Computed values

At the r2SCAN level, Y4Cu3Ag (space group Pmmm) shows an E_above_hull of 25 meV/atom, a cohesive energy per atom of 4.12 eV atom⁻¹, a DOS(E<sub>F</sub>) of 0.54 per eV per atom, a band-structure Sommerfeld coefficient γ<sub>band</sub> of 10.24 mJ/(mol K²) and a theoretical density of 6.30 g/cm^3. According to r2SCAN, dinickel germanide (Ni<sub>2</sub>Ge) (space group Pmmn) has an E_above_hull of 40 meV/atom, a cohesive energy per atom of 4.62 eV atom⁻¹, a DOS(E<sub>F</sub>) of 0.36 per eV per atom, a band-structure Sommerfeld coefficient γ<sub>band</sub> of 2.52 mJ/(mol K²) and a theoretical density of 8.96 g/cm^3. At the r2SCAN+U level, O9 Sr1 V4 (space group P4/n) shows a heat capacity at constant volume (50 K) of 36 J/(mol K), a heat capacity at constant volume (100 K) of 104 J/(mol K), a heat capacity at constant volume (200 K) of 202 J/(mol K), a heat capacity at constant volume (298 K) of 255 J/(mol K), a heat capacity at constant volume (600 K) of 316 J/(mol K) and a heat capacity at constant volume (1000 K) of 336 J/(mol K). According to PBEsol+DMFT, the (110) surface of HfPtNiIn (space group F-43m) (4.5 Å film) has a γ<sub>el</sub> of 8.652 mJ/(mol K²). According to r2SCAN, Ag1 As2 Cu1 Mg2 (space group Pm) has an E_above_hull of 128 meV/atom, a cohesive energy per atom of 2.97 eV atom⁻¹, a DOS(E<sub>F</sub>) of 0.03 per eV per atom, a band-structure Sommerfeld coefficient γ<sub>band</sub> of 0.42 mJ/(mol K²) and a theoretical density of 5.54 g/cm^3. According to r2SCAN, Co1 Nb1 Ti2 (space group P4/mmm) has an E_above_hull of 45 meV/atom, a cohesive energy per atom of 5.29 eV atom⁻¹, a DOS(E<sub>F</sub>) of 0.75 per eV per atom, a band-structure Sommerfeld coefficient γ<sub>band</sub> of 7.12 mJ/(mol K²) and a theoretical density of 6.63 g/cm^3. At the r2SCAN+U level, Ba2 Mn1 O3 (space group C2/c) shows a 50 K vibrational entropy of 19.8 J/(mol K), a 100 K vibrational entropy of 60.0 J/(mol K), a 200 K vibrational entropy of 129.0 J/(mol K), a 298 K vibrational entropy of 179.4 J/(mol K), a 600 K vibrational entropy of 277.8 J/(mol K) and a 1000 K vibrational entropy of 352.8 J/(mol K). According to r2SCAN+rVV10, Ni1 Ra2 Sb2 (space group C2/m) has an E_above_hull of 110 meV/atom, a cohesive energy per atom of 3.55 eV atom⁻¹, a DOS(E<sub>F</sub>) of 0.66 per eV per atom, a band-structure Sommerfeld coefficient γ<sub>band</sub> of 7.85 mJ/(mol K²), a theoretical density of 7.30 g/cm^3 and a formation energy with SOC of -0.787 eV atom⁻¹. According to r2SCAN+rVV10, P1 Se1 Sn4 Te2 (space group P2/m) has an E_above_hull of 63 meV/atom, a cohesive energy per atom of 3.35 eV atom⁻¹, a DOS(E<sub>F</sub>) of 0.31 per eV per atom, a band-structure Sommerfeld coefficient γ<sub>band</sub> of 5.92 mJ/(mol K²), a theoretical density of 6.36 g/cm^3 and a formation energy with SOC of -0.204 eV atom⁻¹. At the PBEsol+DMFT level, Hf2 Ru1 Zn1 (space group P4/mmm) shows a γ<sub>el</sub> of 3.636 mJ/(mol K²). At the r2SCAN level, Cu7Ag (space group I4/mmm) shows a heat capacity at constant volume (50 K) of 54.4 J/(mol K), a heat capacity at constant volume (100 K) of 130.4 J/(mol K), a heat capacity at constant volume (200 K) of 177.6 J/(mol K), a heat capacity at constant volume (298 K) of 188.8 J/(mol K), a heat capacity at constant volume (600 K) of 196.8 J/(mol K) and a heat capacity at constant volume (1000 K) of 198.4 J/(mol K). According to r2SCAN, Ga1 Ni2 Zn1 (space group P4/mmm) has an E_above_hull of 11 meV/atom, a cohesive energy per atom of 3.73 eV atom⁻¹, a DOS(E<sub>F</sub>) of 0.65 per eV per atom, a band-structure Sommerfeld coefficient γ<sub>band</sub> of 6.16 mJ/(mol K²) and a theoretical density of 8.92 g/cm^3. According to r2SCAN, La3RuCu (space group C2/m) has an E_above_hull of 70 meV/atom, a cohesive energy per atom of 4.59 eV atom⁻¹, a DOS(E<sub>F</sub>) of 0.67 per eV per atom, a band-structure Sommerfeld coefficient γ<sub>band</sub> of 7.90 mJ/(mol K²) and a theoretical density of 7.19 g/cm^3. According to PBEsol+DMFT, Al3 Cu7 Ru2 (space group I-4m2) has a γ<sub>el</sub> of 21.73 mJ/(mol K²). At the r2SCAN level, Au2 Eu1 La1 (space group P2<sub>1</sub>/m) shows an E_above_hull of 3 meV/atom, a cohesive energy per atom of 4.12 eV atom⁻¹, a DOS(E<sub>F</sub>) of 0.80 per eV per atom, a band-structure Sommerfeld coefficient γ<sub>band</sub> of 7.52 mJ/(mol K²), a theoretical density of 10.39 g/cm^3 and a formation energy with SOC of -0.902 eV atom⁻¹. At the r2SCAN+rVV10 level, an amorphous solid of 20.0% Li2O, 80.0% GeO2 by moles (remark: a learned potential made the glass) shows a vibrational entropy at 300 K of 2.19 k_B per atom and an energy of zero-point motion of 77.5 meV/atom. According to harmonic phonons (r2SCAN+U, with PBEsol+U's Born charges), Rb2Cu9CdV6O26 (space group Pm) has an upper limit over lower limit of the lowest-frequency gap in the r2SCAN+U phonon spectrum (set to 1 without a gap) of 1.03, a r2SCAN+U ZPE of 66.1 meV/atom, a r2SCAN+U vibrational entropy S<sub>vib</sub> at 298 K of 959 J/(mol K) and a harmonic lattice specific heat at T = 298 K at the r²SCAN+U level of 840 J/(mol K). According to r2SCAN, Sr3Zn4 (space group Immm) has an E_above_hull of 2 meV/atom, a cohesive energy per atom of 1.83 eV atom⁻¹, a DOS(E<sub>F</sub>) of 0.90 per eV per atom, a band-structure Sommerfeld coefficient γ<sub>band</sub> of 14.91 mJ/(mol K²) and a theoretical density of 4.33 g/cm^3. At the PBEsol+DMFT level, PbRuO3 (space group Pnma) (at 2 GPa) shows a γ<sub>el</sub> of 22.665 mJ/(mol K²). At the PBEsol+DMFT level, Cr6MnCoSn4 (space group I4mm) shows a γ<sub>el</sub> of 58.25 mJ/(mol K²). At the PBEsol level, Ag1 As2 Ga3 Te2 (space group P-4m2) shows a softest optical mode frequency at q = 0 (negative if unstable) of 27.92 cm^-1, a mean coefficient of linear thermal expansion at T = 300 K of 6.478 ppm/°C, a mode-averaged Grüneisen parameter at T = 300 K of 0.739, a constant-pressure heat capacity (Cp) at 300 K of 190.88 J/(mol K) and a S_298.15 of 311.44 J/(mol K). According to r2SCAN+rVV10, Ba1 La1 Se2 (space group P6<sub>3</sub>/mmc) has an E_above_hull of 50 meV/atom, a cohesive energy per atom of 5.25 eV atom⁻¹, a DOS(E<sub>F</sub>) of 0.50 per eV per atom, a band-structure Sommerfeld coefficient γ<sub>band</sub> of 4.72 mJ/(mol K²) and a theoretical density of 5.74 g/cm^3. According to r2SCAN, TaCuZn2 (space group P4mm) has an E_above_hull of 87 meV/atom, a cohesive energy per atom of 3.74 eV atom⁻¹, a DOS(E<sub>F</sub>) of 0.39 per eV per atom, a band-structure Sommerfeld coefficient γ<sub>band</sub> of 3.68 mJ/(mol K²), a theoretical density of 10.97 g/cm^3 and a formation energy with SOC of -0.043 eV atom⁻¹. According to r2SCAN, P1 Se5 Ti4 (space group C2/m) has an E_above_hull of 50 meV/atom, a cohesive energy per atom of 4.76 eV atom⁻¹, a DOS(E<sub>F</sub>) of 0.46 per eV per atom, a band-structure Sommerfeld coefficient γ<sub>band</sub> of 10.8 mJ/(mol K²) and a theoretical density of 5.15 g/cm^3. At the r2SCAN level, Al6 Cu1 Rh5 (space group Immm) shows an E_above_hull of 35 meV/atom, a cohesive energy per atom of 5.38 eV atom⁻¹, a DOS(E<sub>F</sub>) of 0.30 per eV per atom, a band-structure Sommerfeld coefficient γ<sub>band</sub> of 8.4 mJ/(mol K²) and a theoretical density of 7.75 g/cm^3. According to PBEsol+DMFT, CoAl4 (space group I4/mmm) has a γ<sub>el</sub> of 6.245 mJ/(mol K²). At the PBEsol level, Al2 C1 Te1 (space group I-42d) shows a softest optical mode frequency at q = 0 (negative if unstable) of 107.0 cm^-1, a mean coefficient of linear thermal expansion at T = 300 K of 4.686 ppm/°C, a mode-averaged Grüneisen parameter at T = 300 K of 0.746, a constant-pressure heat capacity (Cp) at 300 K of 79.44 J/(mol K) and a S_298.15 of 91.88 J/(mol K). At the r2SCAN+rVV10 level, La5 Te6 (space group C2/m) shows an E_above_hull of 13 meV/atom, a cohesive energy per atom of 5.14 eV atom⁻¹, a DOS(E<sub>F</sub>) of 0.53 per eV per atom, a band-structure Sommerfeld coefficient γ<sub>band</sub> of 13.9 mJ/(mol K²), a theoretical density of 6.09 g/cm^3 and a formation energy with SOC of -1.842 eV atom⁻¹. At the PBEsol level, Cs2 Te5 (space group C2/m) shows a softest optical mode frequency at q = 0 (negative if unstable) of 43.14 cm^-1, a mean coefficient of linear thermal expansion at T = 300 K of 27.77 ppm/°C, a mode-averaged Grüneisen parameter at T = 300 K of 1.433, a constant-pressure heat capacity (Cp) at 300 K of 178.64 J/(mol K) and a S_298.15 of 376.46 J/(mol K). At the r2SCAN level, Co1 Na6 S4 (space group P6<sub>3</sub>mc) shows a 50 K vibrational entropy of 30 J/(mol K), a 100 K vibrational entropy of 111 J/(mol K), a 200 K vibrational entropy of 254 J/(mol K), a 298 K vibrational entropy of 353 J/(mol K), a 600 K vibrational entropy of 538 J/(mol K) and a 1000 K vibrational entropy of 676 J/(mol K). At the r2SCAN level, BaSrCa2Pt (space group P4/mmm) shows an E_above_hull of 60 meV/atom, a cohesive energy per atom of 3.19 eV atom⁻¹, a DOS(E<sub>F</sub>) of 0.66 per eV per atom, a band-structure Sommerfeld coefficient γ<sub>band</sub> of 7.75 mJ/(mol K²), a theoretical density of 4.10 g/cm^3 and a formation energy with SOC of -0.431 eV atom⁻¹. At the r2SCAN level, Ca5AuIn4 (space group P4/mmm) shows an E_above_hull of 23 meV/atom, a cohesive energy per atom of 2.96 eV atom⁻¹, a DOS(E<sub>F</sub>) of 0.46 per eV per atom, a band-structure Sommerfeld coefficient γ<sub>band</sub> of 10.7 mJ/(mol K²), a theoretical density of 5.22 g/cm^3 and a formation energy with SOC of -0.621 eV atom⁻¹.